DFT results

1. TaCrB [Pnma]: r²SCAN volume per atom 11 Å^3/atom
2. BaNb₂O₃(PO₄)₂ [R3̄c, no. 167]: r²SCAN slope of E_g versus pressure 69.2 meV/GPa, computed slope of E_g versus the natural logarithm of volume -3.20 eV, computed logarithmic volume derivative of the minimum direct bandgap -3.20 eV, K 46.3 GPa
3. carbon dioxide [P4₂/mnm, no. 136], P42/mnm symmetry prior to optimization: HSE (remark: doubtful: it includes the strain energy of another functional's geometry) ΔE (vs. R3̄c phase) -1.98 meV per atom
4. GdPdBi intermetallic [F4̄3m, no. 216]: r²SCAN+rVV10 DOS-weighted average phonon frequency ω_av 106 1/cm, Debye temperature from the first moment of the phonon density of states 203 K, width of the widest forbidden frequency range between phonon bands 0 1/cm, E_ZPE 19.6 meV per atom, c_v at 298 K 0.155 J g⁻¹ K⁻¹
5. CaLa₂YTe₄ (calcium lanthanum yttrium telluride) [P2/m, no. 10]: r²SCAN+rVV10 R(450 nm) 17 %, R(550 nm) 11 %, R(633 nm) 21 %, R(650 nm) 23 %
6. alpha-silver metavanadate: r²SCAN shifted to the HSE06 gap energy at which direct absorption first reaches 1 per micrometre 3.36 eV, computed absorption onset energy minus bandgap 0.23 eV, energy at which direct absorption first reaches 10 per micrometre 3.42 eV, α_direct at λ = 589 nm 0.00 per μm, ideal solar cell efficiency η (thickness L = 0.5 μm, direct absorption) 1.8 %
7. ordered Ba₀.₅Sr₀.₅CaOS [P3m1, no. 156], in the BaSrCd₂O₂S₂ lattice: r²SCAN computed minimum direct energy gap 4.103 eV
8. Nd7VO4Se8 [Pbam]: r²SCAN Se 4p orbital occupancy per atom 4.7, centroid of the occupied Se 4p PDOS (E_VBM = 0) -2.50 eV
9. PdAuBi₄ intermetallic [I4/mcm, no. 140]: r²SCAN+rVV10 Fermi-level density of states g(E_F) in the presence of SOC 0.40 per eV per atom
10. NiZrF₆ (nickel zirconium fluoride) [R3̄, no. 148]: r²SCAN+U stiffness matrix element C15 0.3 GPa
11. RhNb₃(PO₄)₆ [R3, no. 146], p-type carriers: r²SCAN + spin-orbit coupling (remark: The undoped crystal's own electrons and holes change the coefficient by 10 μV/K or more up to 10¹⁸ per cm³ at 900 K, and the second set's often at heavier doping and lower temperature too. Those values hang on the gap, and on giving electrons and holes the same relaxation time. r2SCAN usually makes a gap too narrow. HSE06 gives these bands a gap of 3.23 eV; The holes are so heavy that they may hop rather than move in bands, which the calculation assumes) Seebeck coefficient α for a doping density of 1e+18/cm³ at 600 K 753 μV K⁻¹, Seebeck coefficient α for a doping density of 1e+19/cm³ at 600 K 554 μV K⁻¹, Seebeck coefficient α for a doping density of 1e+20/cm³ at 600 K 355 μV K⁻¹
12. Sn2AsTe [R-3m]: LDA formation enthalpy -0.1 eV/atom
13. Ti₈TaBi₂ intermetallic [C2/m, no. 12]: r²SCAN volume scaling exponent of the magnetic moment 2.76, K 111 GPa
14. CdGaPS [R3m, no. 160], p-type carriers: r²SCAN + spin-orbit coupling Seebeck coefficient α for a doping density of 1e+18/cm³ at room temperature 495 μV K⁻¹, Seebeck coefficient α for a doping density of 1e+19/cm³ at room temperature 305 μV K⁻¹, Seebeck coefficient α for a doping density of 1e+20/cm³ at room temperature 140 μV K⁻¹, Seebeck coefficient α for a doping density of 1e+21/cm³ at room temperature 41 μV K⁻¹
15. Bi₅Ir₂O₁₂ (bismuth iridium oxide) [C2/m, no. 12]: r²SCAN incompressibility 120 GPa
16. CaMg₂Ni₉ intermetallic [R3̄m, no. 166], (101̄1) slab, Ca termination above Ni and, on the other side, Ni termination above Mg: r²SCAN avg. surface energy γ_s 1.76 J/m^2, directionally averaged mean tensile surface stress f 1.5 N/m